Calculated properties

We ran r2SCAN+rVV10 on the BN(0001) [P6₃/mmc]/NaF(100) [Fm3̄m] interface and found that its ideal work of separation (W_sep) is 0.288 J/m2, its minimum atom–atom distance between film and substrate is 2.99 Å and its interface dipole is 0.0404 eV.